DFT results

AgIn (P-6m2, no. 187) by PBE → cell volume 42.88 Å³, number of formula units Z 1, volume per atom 21.44 Å³
RbKHf6Ti9C12O6 (P312, no. 149) by PBEsol → volume of the conventional unit cell 420.0 Å³, number of formula units Z 1
ZnTe (P6422) by Stillinger-Weber (force field) (remark: doubtful: it relaxed to a cell whose proportions differ from the given one's by over 8%) → unit cell volume 160.8 Å³, number of formula units Z 3, volume per atom 26.80 Å³
CsRbSe (P4/nmm, no. 129) by r2SCAN+rVV10 → conventional cell volume 271.9 Å³, number of atoms in the cell 6
Zn2AsBr (P3m1, no. 156) by PBE+D3(BJ) → unit cell volume (Z = 1) 100.7 Å³
Ti2Cr2CuTe8 (Imm2, no. 44) by SevenNet-l3i5 (machine-learned potential) → volume of the conventional unit cell 694.5 Å³, number of formula units Z 2
BaCaSn2O6 (P4/mmm, no. 123) by SevenNet-0 (machine-learned potential) → unit cell volume 140.5 Å³, number of atoms in the cell 10, volume per atom 14.05 Å³
Y5RhPd4 (P4/mmm, no. 123) by PET-OMAD-S (machine-learned potential) → unit cell volume 204.8 Å³, number of atoms in the cell 10
InBNAs (R3m, no. 160) by PBE+D3(BJ) → conventional cell volume (hexagonal axes, 12 atoms) 180.7 Å³, volume per atom 15.06 Å³
TaW3S8 (P-6m2) by PBE+D3(BJ) → cell volume V 212.6 Å³, number of formula units Z 1
CaPdBr5 (C2/c, no. 15) by r²SCAN → cell volume 852.7 Å³, number of atoms in the cell 28
HgZn3Se2Te2 (P3m1, no. 156) by PBEsol+D3(BJ) → unit cell volume 213.2 Å³, number of atoms in the cell 8
CsRbNa2Cd2O4 (Cm, no. 8) by PBEsol → volume of the unit cell 376.4 Å³, number of formula units Z 2, volume per atom 18.82 Å³
CaGaSnN3 (Cc, no. 9) by HSE06 → unit cell volume (24 atoms) 347.8 Å³
HfRuTe (F-43m, no. 216) by PET-MAD-S 1.6 (machine-learned potential) → cell volume 246.4 Å³, number of formula units Z 4
Tl3Bi2UTe6 (C2/m) by r2SCAN+rVV10 → unit cell volume 847.7 Å³, number of formula units Z 2
SrBiCoSbO6 (Pc) by r2SCAN+U → volume of the conventional unit cell (40 atoms) 518.8 Å³, volume per atom 12.97 Å³
BaO4 (C2/c, no. 15) by OFR2 → unit cell volume 273.0 Å³, number of atoms in the cell 20
LuBSe3 (R-3c, no. 167) by WC → volume of the conventional unit cell (hexagonal axes) 712.1 Å³, number of atoms in the cell 30, volume per atom 23.74 Å³
Ni3RhAl4 (Im-3m, no. 229) by PBEsol → conventional cell volume 195.0 Å³, number of formula units Z 2
CoFeF6 (P-1, no. 2) by r2SCAN+U → volume of the unit cell 345.8 Å³, number of atoms in the cell 24
alpha2-Ti3Ga by PET-MAD-S 1.6 (machine-learned potential) → unit-cell volume 130.0 Å³, number of atoms in the cell 8
GaSb-I by PBE+D3 → volume of the unit cell 236.9 Å³, number of atoms in the cell 8
Ca2YSbO6 (Pc, no. 7) by r²SCAN → unit cell volume (Z = 2) 260.6 Å³